DFT results

formula & symmetry & system & method & average fractional linewidth Γ/ω at T = 300 K from the phonon BTE with an ML potential [%] \\
\hline
ordered Cd0.5Zn0.5CN2 & P2/m & temperature: 300 & Boltzmann equation in PET-MAD, on a structure that the potential relaxed and DFT didn't & 12.53 \\